Computed values

The (100) surface of MnGaSi in P4/nmm was studied in r2SCAN, where its γ_surf equals 1.35 J/m². Within r²SCAN+rVV10, ordered PbSe₀.₇₅S₀.₂₅ in P4/mmm is found to have a magnetic moment per atom of 0.00 μB/atom. the Al(111)/As₂Se₃(010) interface was studied in r²SCAN+rVV10 with HSE06 band edges (remark: this method failed a lab check: a barrier's change between two metals on one substrate), where its electron injection barrier equals 0.899 eV and its hole injection barrier equals 1.07 eV. Within r2SCAN, LaCu₃Zn₂ in Cmmm is found to have an elastic stiffness constant C44 of 55.4 GPa, an elastic stiffness constant C55 of 41.5 GPa and an elastic stiffness constant C66 of 39.1 GPa. Sr2CoIrO6 in P-1 was studied in r²SCAN+U, where its elastic stiffness constant C45 equals -12.4 GPa, its elastic stiffness constant C46 equals 1.9 GPa and its elastic stiffness constant C56 equals 4.6 GPa. Ba₃PtSn₃ in C2/m was studied in r2SCAN, where its N(E_F) equals 0.51 per eV per atom. WRh₄Pt₄ in I4/mmm was studied in r2SCAN, where its ε_2 at 0.5 eV excluding the intraband (Drude) term equals 109, its ε_2 at 0.75 eV excluding the intraband (Drude) term equals 85, its ε_2 at 1 eV excluding the intraband (Drude) term equals 68, its ε_2 at 1.25 eV excluding the intraband (Drude) term equals 59, its ε_2 at 1.5 eV excluding the intraband (Drude) term equals 59 and its ε_2 at 2 eV excluding the intraband (Drude) term equals 45. NdGdOs₂P₂O₂ in P4mm was studied in r2SCAN, where its shortest Gd–O distance equals 2.28 Å, its shortest Os–P distance equals 2.33 Å and its shortest Nd–O distance equals 2.34 Å.